Computed values

| formula | symmetry | theory | remark | bulk over shear modulus | longitudinal sound speed [km/s] | transverse sound speed [km/s] | mean sound speed [km/s] | Debye temperature [K] | minimum lattice thermal conductivity [W/(m K)] |
|---|---|---|---|---|---|---|---|---|---|
| half-Heusler VCoSn | - | r²SCAN | - | 2.57 | 5.59 | 2.83 | 3.17 | 375 | 0.99 |
| Mn4As3P | Pmm2 | r²SCAN | metallic, and in good metals electrons carry most of the heat | 1.50 | 4.76 | 2.83 | 3.13 | 365 | 0.89 |
| Ca2NiPtO6 | C2/m | r2SCAN+U | - | 3.83 | 5.51 | 2.43 | 2.74 | 362 | 1.1 |
| Rh2MnIn intermetallic | Fm-3m | r²SCAN | metallic, and in good metals electrons carry most of the heat | 2.20 | 5.24 | 2.79 | 3.11 | 373 | 0.98 |